Calculated properties

Crystal, Symmetry, Method, Remark, Result
LiBH3, Pa-3, r2SCAN, -, unit cell volume 288.0 Å³; number of atoms in the cell 40
WCuBa2O6, I4/mmm, r2SCAN+U, -, volume of the unit cell (Z = 2) 269.8 Å³; volume per atom 13.49 Å³
MoGeSi, P21/m, PBE, -, volume of the conventional unit cell 181.8 Å³; number of atoms in the cell 12
Mo7Nb, P4/mmm, PBEsol, -, unit cell volume 124.4 Å³; number of atoms in the cell 8
NiCu2, Fmmm, PBE, -, cell volume V 138.1 Å³; number of formula units Z 4
Cu2MnSnTe4, I-42m, r2SCAN, -, unit cell volume (Z = 2) 470.1 Å³
Mo7W, R-3m, r2SCAN, -, unit cell volume (hexagonal axes) 752.6 Å³; number of formula units Z 6
PdRb2F6, Fm-3m, r2SCAN, -, unit cell volume (Z = 4) 623.2 Å³
SnInAg, R3m, PET-OMAD-S (machine-learned potential), doubtful: it relaxed to a cell whose proportions differ from the given one's by over 8%, "unit cell volume (hexagonal axes, 9 atoms) 202.5 Å³"
Ni4Pt3PdFe6, P1, EAM (force field), -, volume of the conventional unit cell 167.0 Å³; number of formula units Z 1; volume per atom 11.93 Å³
Mo7HgSi14N28, P-6, r2SCAN, -, volume of the unit cell (Z = 1) 696.0 Å³
FeCuBi2O6, R3, r2SCAN+U, -, "volume of the conventional unit cell (hexagonal axes, 30 atoms) 362.7 Å³"
W2B3, Imm2, HSE06, -, cell volume V (10 atoms) 96.13 Å³
In2GeTe, P-4m2, r2SCAN+rVV10, -, cell volume 128.7 Å³; number of formula units Z 1
MnZnN, R3m, r2SCAN, -, conventional cell volume (hexagonal axes) 106.4 Å³; number of formula units Z 3
BiPt40Fe15, P1, r2SCAN, -, unit-cell volume 833.3 Å³; number of atoms in the cell 56
Be3(SO4)2Cl2, C2221, HSE06, -, unit cell volume (60 atoms) 1108 Å³
Sc2AlGaN4, P3m1, PBEsol, -, volume of the unit cell 300.6 Å³; number of formula units Z 3
InBa2I, Cmcm, r2SCAN+rVV10, -, unit-cell volume 621.8 Å³; number of atoms in the cell 16
Pt2LaCa3Si2, Pm, PBEsol, -, volume of the conventional unit cell (Z = 1) 192.1 Å³; volume per atom 24.01 Å³
Ni4CaSr7, P1, PET-OMat-S (machine-learned potential), -, volume of the unit cell 417.8 Å³; number of formula units Z 1; volume per atom 34.81 Å³
ZnRu4Ta3, R-3m, PBEsol, -, volume of the conventional unit cell (hexagonal axes) 356.9 Å³; number of formula units Z 3
Mg2Zn3O5, C2, HSE06, -, unit cell volume 237.7 Å³; number of formula units Z 2
Ba3Ca, Fm-3m, rMS-RPBEl, -, unit cell volume 988.0 Å³; number of formula units Z 4; volume per atom 61.75 Å³